a dielectric-dependent hybrid + spin-orbit coupling predicts that the KSb0.5Ta0.5O3–PbTi0.5Zr0.5O3 heterointerface on a (001) KNbO3 substrate (remark: this method failed a lab check: barrier for electrons) has a conduction-band offset (PbTi0.5Zr0.5O3 minus KSb0.5Ta0.5O3) of -0.368 eV.
a dielectric-dependent hybrid + spin-orbit coupling gives the SrSn0.5Zr0.5O3–KTaO3 heterointerface on a (001) SrSn0.5Zr0.5O3 substrate (remark: this method failed a lab check: barrier for electrons) a conduction-band offset (KTaO3 minus SrSn0.5Zr0.5O3) of -2.446 eV.
a dielectric-dependent hybrid + spin-orbit coupling gives the BaSnO3–KNbO3 heterointerface on a (001) SrHfO3 substrate (remark: this method failed a lab check: barrier for electrons) a conduction-band offset (KNbO3 minus BaSnO3) of 0.103 eV.
a dielectric-dependent hybrid + spin-orbit coupling predicts that the BaSnO3–SrHfO3 heterointerface on a (001) LaInO3 substrate (remark: this method failed a lab check: barrier for electrons) has a conduction-band offset (SrHfO3 minus BaSnO3) of 3.378 eV.
a dielectric-dependent hybrid + spin-orbit coupling predicts that the KTaO3–AgTaO3 heterointerface on a (001) SrTiO3 substrate (remark: this method failed a lab check: barrier for electrons) has a conduction-band offset (AgTaO3 minus KTaO3) of 0.197 eV.
HSE06 + spin-orbit coupling gives the In0.1875Ga0.8125As0.6875Sb0.3125–Al0.75Ga0.25As0.5625Sb0.4375 heterointerface on a (001) InP substrate a conduction-band offset (Al0.75Ga0.25As0.5625Sb0.4375 minus In0.1875Ga0.8125As0.6875Sb0.3125) of 0.690 eV, a valence-band offset (In0.1875Ga0.8125As0.6875Sb0.3125 minus Al0.75Ga0.25As0.5625Sb0.4375) of 0.284 eV, a calculated Eg(In0.1875Ga0.8125As0.6875Sb0.3125) of 0.569 eV and a calculated Eg(Al0.75Ga0.25As0.5625Sb0.4375) of 1.54 eV.
HSE06 + spin-orbit coupling gives AlAs0.875Sb0.125/InAs on InP(001) a conduction-band offset (InAs minus AlAs0.875Sb0.125) of -0.839 eV, a valence-band offset (AlAs0.875Sb0.125 minus InAs) of -0.379 eV, a calculated Eg(AlAs0.875Sb0.125) of 1.537 eV and a calculated Eg(InAs) of 0.319 eV.
HSE06 + spin-orbit coupling gives the Al0.0625Ga0.9375As0.5625Sb0.4375–In0.5Al0.5As0.75Sb0.25 heterointerface on a (001) InP substrate a conduction-band offset (In0.5Al0.5As0.75Sb0.25 minus Al0.0625Ga0.9375As0.5625Sb0.4375) of 0.0974 eV, a valence-band offset (Al0.0625Ga0.9375As0.5625Sb0.4375 minus In0.5Al0.5As0.75Sb0.25) of 0.261 eV, a calculated Eg(Al0.0625Ga0.9375As0.5625Sb0.4375) of 0.764 eV and a calculated Eg(In0.5Al0.5As0.75Sb0.25) of 1.12 eV.
HSE06 + spin-orbit coupling gives the Cd0.4375Zn0.5625Se–Zn0.8125Mg0.1875Se0.8125Te0.1875 heterointerface on a (001) GaAs substrate a conduction-band offset (Zn0.8125Mg0.1875Se0.8125Te0.1875 minus Cd0.4375Zn0.5625Se) of 0.543 eV, a valence-band offset (Cd0.4375Zn0.5625Se minus Zn0.8125Mg0.1875Se0.8125Te0.1875) of -0.126 eV, a calculated Eg(Zn0.5625Cd0.4375Se) of 1.76 eV and a calculated Eg(Zn0.8125Mg0.1875Se0.8125Te0.1875) of 2.18 eV.
HSE06 + spin-orbit coupling predicts that the In0.4375Al0.5625As0.9375P0.0625–In0.25Al0.5625Ga0.1875As heterointerface on a (001) InP substrate has a conduction-band offset (In0.25Al0.5625Ga0.1875As minus In0.4375Al0.5625As0.9375P0.0625) of 0.002 eV, a valence-band offset (In0.4375Al0.5625As0.9375P0.0625 minus In0.25Al0.5625Ga0.1875As) of -0.091 eV, a calculated Eg(In0.4375Al0.5625As0.9375P0.0625) of 1.575 eV and a calculated Eg(In0.25Al0.5625Ga0.1875As) of 1.487 eV.
HSE06 + spin-orbit coupling predicts that GaSb/In0.1875Ga0.8125Sb on GaSb(001) has a conduction-band offset (In0.1875Ga0.8125Sb minus GaSb) of -0.0985 eV, a valence-band offset (GaSb minus In0.1875Ga0.8125Sb) of -0.0655 eV, a calculated Eg(GaSb) of 0.589 eV and a calculated Eg(In0.1875Ga0.8125Sb) of 0.425 eV.
HSE06 + spin-orbit coupling gives the Ga0.375Al0.625N–Ga0.5625Al0.4375N heterointerface on a (0001) GaN substrate a conduction-band offset (Ga0.5625Al0.4375N minus Ga0.375Al0.625N) of -0.253 eV, a calculated Eg(Al0.625Ga0.375N) of 4.310 eV and a calculated Eg(Al0.4375Ga0.5625N) of 4.003 eV.
HSE06 + spin-orbit coupling gives the Al0.625In0.375As–Ga0.9375In0.0625As heterointerface on a (110) In0.5625Ga0.4375P substrate a conduction-band offset (Ga0.9375In0.0625As minus Al0.625In0.375As) of -0.286 eV, a valence-band offset (Al0.625In0.375As minus Ga0.9375In0.0625As) of -0.183 eV, a calculated Eg(In0.375Al0.625As) of 1.611 eV and a calculated Eg(In0.0625Ga0.9375As) of 1.142 eV.
a dielectric-dependent hybrid + spin-orbit coupling gives Ba0.5Sr0.5Hf0.5Sn0.5O3/Ba0.5Pb0.5Zr0.75Ge0.25O3 on Ba0.5Sr0.5Hf0.5Sn0.5O3(001) (remark: this method failed a lab check: barrier for electrons) a conduction-band offset (Ba0.5Pb0.5Zr0.75Ge0.25O3 minus Ba0.5Sr0.5Hf0.5Sn0.5O3) of -1.232 eV.
a dielectric-dependent hybrid + spin-orbit coupling predicts that the YInO3–PbHfO3 heterointerface on a (001) BaTiO3 substrate (remark: this method failed a lab check: barrier for electrons) has a conduction-band offset (PbHfO3 minus YInO3) of -1.27 eV.
a dielectric-dependent hybrid + spin-orbit coupling gives PbHf0.5Sn0.5O3/Sr0.5Pb0.5HfO3 on BaTiO3(001) (remark: this method failed a lab check: barrier for electrons) a conduction-band offset (Sr0.5Pb0.5HfO3 minus PbHf0.5Sn0.5O3) of 0.771 eV.
HSE06 + spin-orbit coupling gives ZnTe/Hg0.6875Zn0.3125S0.25Te0.75 on ZnTe(001) a conduction-band offset (Hg0.6875Zn0.3125S0.25Te0.75 minus ZnTe) of -1.562 eV, a valence-band offset (ZnTe minus Hg0.6875Zn0.3125S0.25Te0.75) of -0.215 eV, a calculated Eg(ZnTe) of 1.989 eV and a calculated Eg(Hg0.6875Zn0.3125S0.25Te0.75) of 0.212 eV.
HSE06 + spin-orbit coupling gives the Al0.625Ga0.375As0.8125P0.1875–In0.3125Al0.6875As0.5P0.5 heterointerface on a (001) GaAs substrate a conduction-band offset (In0.3125Al0.6875As0.5P0.5 minus Al0.625Ga0.375As0.8125P0.1875) of -0.056 eV, a valence-band offset (Al0.625Ga0.375As0.8125P0.1875 minus In0.3125Al0.6875As0.5P0.5) of 0.116 eV, a calculated Eg(Al0.625Ga0.375As0.8125P0.1875) of 1.923 eV and a calculated Eg(In0.3125Al0.6875As0.5P0.5) of 1.983 eV.
HSE06 + spin-orbit coupling gives the AlAs–GaSb0.1875As0.8125 heterointerface on a (001) In0.625Al0.375P substrate a conduction-band offset (GaSb0.1875As0.8125 minus AlAs) of -0.173 eV, a valence-band offset (AlAs minus GaSb0.1875As0.8125) of -0.785 eV, a calculated Eg(AlAs) of 1.900 eV and a calculated Eg(GaAs0.8125Sb0.1875) of 0.942 eV.
HSE06 + spin-orbit coupling gives the Al0.9375In0.0625N–Ga0.8125In0.1875N heterointerface on a (0001) GaN substrate a conduction-band offset (Ga0.8125In0.1875N minus Al0.9375In0.0625N) of -1.520 eV, a calculated Eg(In0.0625Al0.9375N) of 4.718 eV and a calculated Eg(In0.1875Ga0.8125N) of 2.385 eV.
a dielectric-dependent hybrid + spin-orbit coupling predicts that β-Al0.75Ga1.25O3/β-AlGaO3 on β-Al1.5Ga0.5O3(001) has a conduction-band offset (β-AlGaO3 minus β-Al0.75Ga1.25O3) of 0.292 eV, a calculated Eg(β-Al0.75Ga1.25O3) of 6.11 eV and a calculated Eg(β-AlGaO3) of 6.47 eV.
HSE06 + spin-orbit coupling predicts that the GaSb–InSb0.125As0.875 heterointerface on a (001) InAs substrate has a conduction-band offset (InSb0.125As0.875 minus GaSb) of -0.896 eV, a valence-band offset (GaSb minus InSb0.125As0.875) of 0.422 eV, a calculated Eg(GaSb) of 0.610 eV and a calculated Eg(InAs0.875Sb0.125) of 0.136 eV.
HSE06 + spin-orbit coupling predicts that GaSb/In0.625Ga0.375As0.6875Sb0.3125 on GaSb(001) has a conduction-band offset (In0.625Ga0.375As0.6875Sb0.3125 minus GaSb) of -0.721 eV, a valence-band offset (GaSb minus In0.625Ga0.375As0.6875Sb0.3125) of 0.264 eV, a calculated Eg(GaSb) of 0.589 eV and a calculated Eg(In0.625Ga0.375As0.6875Sb0.3125) of 0.132 eV.
HSE06 + spin-orbit coupling gives the Mg0.375Cd0.625Te–CdTe heterointerface on a (001) CdTe substrate a conduction-band offset (CdTe minus Mg0.375Cd0.625Te) of -0.338 eV, a valence-band offset (Mg0.375Cd0.625Te minus CdTe) of -0.227 eV, a calculated Eg(Cd0.625Mg0.375Te) of 1.831 eV and a calculated Eg(CdTe) of 1.266 eV.